Computed values

When NbMoSe<sub>3</sub>Te (space group Imm2, No. 44) is calculated with r²SCAN+D3(BJ), the unit cell volume is 541.4 Å³, the number of atoms in the cell is 24 and the volume per atom is 22.56 Å³.
We ran DFT (r2SCAN) on Mg<sub>2</sub>Mn<sub>3</sub>Al (space group P6<sub>3</sub>/mmc, No. 194) and found that its unit cell volume is 207.0 Å³, its number of atoms in the cell is 12 and its volume per atom is 17.25 Å³.
When GeP<sub>2</sub> (space group Pa-3, No. 205) is calculated with DFT (LDA), the conventional cell volume is 204.6 Å³ and the number of formula units Z is 4.
When MnAs<sub>4</sub> (space group C2/m, No. 12) is calculated with DFT (r2SCAN), the unit-cell volume (Z = 2) is 212.6 Å³ and the volume per atom is 21.26 Å³.
When SnSi<sub>2</sub> (space group I-4m2, No. 119) is calculated with DFT (PBEsol), the unit-cell volume is 293.1 Å³ and the number of atoms in the cell is 12.
When Cu<sub>2</sub>Ni<sub>4</sub>Pd (space group Cm, No. 8) is calculated with DFT (PBEsol), the volume of the conventional unit cell (14 atoms) is 158.0 Å³.
We ran MACE-MPA-0 (machine-learned potential) on rutile NbO<sub>2</sub> and found that its cell volume is 73.36 Å³, its number of atoms in the cell is 6 and its volume per atom is 12.23 Å³.
We ran DFT (r2SCAN) on AgCu<sub>2</sub>TaTe<sub>4</sub> (space group P-42m, No. 111) and found that its unit cell volume is 228.7 Å³ and its number of atoms in the cell is 8.
We ran r²SCAN+rVV10 on Li<sub>2</sub>Cd<sub>2</sub>PCl<sub>3</sub> (space group P-4m2, No. 115) and found that its unit cell volume is 183.1 Å³ and its number of formula units Z is 1.
We ran r²SCAN+U on Ag<sub>3</sub>NiCl<sub>8</sub> (space group R-3, No. 148) and found that its unit cell volume (hexagonal axes, Z = 3) is 852.5 Å³.
We ran PET-OMat-S (machine-learned potential) on Cr3Pt (space group P63/mmc) and found that its volume of the unit cell (Z = 2) is 102.1 Å³.
We ran PET-OMat-S (machine-learned potential) on Au5NiP (space group P4/mmm) and found that its volume of the conventional unit cell is 121.0 Å³, its number of atoms in the cell is 7 and its volume per atom is 17.29 Å³.
When NaCoNbSe<sub>3</sub> (space group P2<sub>1</sub>/m, No. 11) is calculated with DFT (r2SCAN), the conventional cell volume is 250.9 Å³ and the number of formula units Z is 2.
When Si is calculated with PET-MAD-S 1.6 (machine-learned potential), the unit cell volume is 161.4 Å³, the number of atoms in the cell is 8 and the volume per atom is 20.18 Å³.
We ran DFT (PBE) on Sr<sub>2</sub>TiRuO<sub>6</sub> (space group I4/m, No. 87) and found that its volume of the conventional unit cell (Z = 2) is 246.0 Å³.
We ran DFT (PBEsol) on MgCdSi<sub>2</sub>P<sub>4</sub> (space group I-4, No. 82) and found that its unit cell volume is 332.9 Å³ and its number of formula units Z is 2.
We ran PET-OMat-S (machine-learned potential) on Sc6AlGaN2 (space group Fm-3m) and found that its unit cell volume is 684.0 Å³, its number of formula units Z is 4 and its volume per atom is 17.10 Å³.
When CNOF<sub>5</sub> (space group Cm, No. 8) is calculated with rev-vdW-DF2, the unit-cell volume is 244.3 Å³ and the number of formula units Z is 2.
When RhCd (space group P2<sub>1</sub>3, No. 198) is calculated with HSE03, the unit cell volume (Z = 4) is 135.2 Å³ and the volume per atom is 16.90 Å³.
When MgCd3S4 (space group P3m1) is calculated with DFT (PBEsol), the conventional cell volume is 193.4 Å³ and the number of formula units Z is 1.
When Be<sub>4</sub>Si<sub>2</sub>O<sub>7</sub>(OH)<sub>2</sub> (space group Cmc2<sub>1</sub>, No. 36) is calculated with optB88-vdW, the volume of the unit cell is 609.3 Å³ and the number of formula units Z is 4.
We ran DFT (LDA) on KTaO3 (space group Pm-3m) and found that its cell volume (5 atoms) is 62.20 Å³.
When CaCdO<sub>2</sub> (space group Fd-3m, No. 227) is calculated with r²SCAN+rVV10, the cell volume V (Z = 16) is 844.8 Å³.
We ran DFT (r2SCAN) on RhV2O6 (space group P42/mnm) and found that its unit cell volume (Z = 2) is 179.1 Å³.
We ran DFT (LDA) on HfSe<sub>3</sub> (space group Cmcm, No. 63) and found that its conventional cell volume is 357.1 Å³ and its number of atoms in the cell is 16.
When SrNi2Al (space group R-3m) is calculated with DFT (r2SCAN), the unit cell volume (hexagonal axes) is 236.5 Å³ and the number of atoms in the cell is 12.
When La<sub>4</sub>FeRu<sub>3</sub>Si<sub>4</sub> (space group I-42m, No. 121) is calculated with DFT (PBEsol), the cell volume (Z = 2) is 489.8 Å³.
When TiGe<sub>2</sub>O<sub>6</sub> (space group C2, No. 5) is calculated with MACE-MPA-0 (machine-learned potential), the unit cell volume is 294.0 Å³, the number of formula units Z is 2 and the volume per atom is 16.33 Å³.
When Mg<sub>8</sub>ScIr<sub>7</sub>F<sub>48</sub> (space group R-3, No. 148) is calculated with DFT (r2SCAN), the unit-cell volume (hexagonal axes, Z = 3) is 2419 Å³ and the volume per atom is 12.60 Å³.
When In<sub>3</sub>Sb<sub>2</sub>Te<sub>3</sub> (space group R-3m, No. 166) is calculated with r²SCAN+rVV10, the unit-cell volume (hexagonal axes, Z = 3) is 701.5 Å³ and the volume per atom is 29.23 Å³.
When Cd<sub>2</sub>SiO<sub>4</sub> (space group Fddd, No. 70) is calculated with HSEsol, the unit cell volume is 683.8 Å³ and the number of atoms in the cell is 56.
When LiIrSn<sub>2</sub>O<sub>6</sub> (space group R3, No. 146) is calculated with DFT (r2SCAN), the unit cell volume (hexagonal axes, 30 atoms) is 338.7 Å³.